According to r2SCAN meta-GGA, Al6 As1 N5 in P31m, no. 157 has an E_f of -1.3 eV/atom.